Calculated properties

- BaPa2N4 in #227: r²SCAN with spin–orbit coupling spin-orbit-induced spin splitting in the valence band 0.00 meV, VB spin-splitting coefficient α 0.00 eV Å, conduction band spin-splitting energy 0.00 meV, coefficient α of the linear-in-k spin splitting in the conduction band 0.00 eV Å
- Pt5In in Cmmm: DFT (r2SCAN) nearest-neighbour spacing d(Pt–Pt) 2.78 Å, Pt–In nearest-neighbor distance 2.81 Å